crystal	symmetry	system	theory	900 K Seebeck coefficient when doped to 1e+18 carriers per cubic centimeter [uV/K]	900 K Seebeck coefficient when doped to 1e+19 carriers per cubic centimeter [uV/K]	900 K Seebeck coefficient when doped to 1e+20 carriers per cubic centimeter [uV/K]	900 K Seebeck coefficient when doped to 1e+21 carriers per cubic centimeter [uV/K]
GaAl2P3	Cc	n-type carriers	HSE06+SOC	-620	-422	-231	-89